Calculations on InYCO (No. 186) with DFT-HSE06 yield a formation energy of -1.25 eV/atom.